Computed values

Crystal  Space group  Theory  Result
Ag2NiGeSe4  Pmn2_1  r²SCAN  unit cell volume (Z = 2) 376.8 Å³; volume per atom 23.55 Å³
YAgO2  R-3m  r²SCAN  unit-cell volume (hexagonal axes) 197.9 Å³; number of formula units Z 3; volume per atom 16.49 Å³
Zn6S2SeTe3  Cm  GGA-PBEsol  volume of the conventional unit cell 588.4 Å³; number of atoms in the cell 24
WMoSe6  P4/mmm  r²SCAN  volume of the unit cell 237.9 Å³; number of formula units Z 1
C6H4BClF3PO2  C2/c  r2SCAN+D3(BJ)-ATM  volume of the conventional unit cell 1932 Å³; number of atoms in the cell 144
MgY4ScFe2  R-3m  GGA-PBE  cell volume (hexagonal axes, Z = 3) 569.5 Å³
ZrAg2  I4/mmm  r²SCAN  unit-cell volume (Z = 2) 113.1 Å³; volume per atom 18.85 Å³
K3Gd(C2O4)3·3H2O  P-1  r2SCAN+rVV10  unit cell volume (Z = 2) 726.6 Å³
RbIrSe2  R-3m  PET-OMat-S+D3(BJ) (machine-learned potential)  conventional cell volume (hexagonal axes) 283.7 Å³; number of atoms in the cell 12
Cs2CdTe2  Ibam  r2SCAN+rVV10  unit cell volume 897.4 Å³; number of formula units Z 4
Y2Sb2TeI  P4/nmm  GGA-PBE  cell volume V (Z = 2) 374.5 Å³; volume per atom 31.21 Å³
Ta2ReOs  Fm-3m  r²SCAN  unit cell volume (16 atoms) 256.5 Å³
NaAg2Cl3  I4/mmm  HSE06  cell volume V (Z = 2) 265.8 Å³; volume per atom 22.15 Å³
GaIn2AsSb2  Imm2  r²SCAN  unit cell volume 368.8 Å³; number of formula units Z 2
zinc tin antimonide (ZnSnSb2)  R3m  r2SCAN+rVV10  unit cell volume (hexagonal axes) 371.9 Å³; number of atoms in the cell 12; volume per atom 30.99 Å³
K2AuHg  P2_1/m  r²SCAN  conventional cell volume 281.2 Å³; number of atoms in the cell 8; volume per atom 35.15 Å³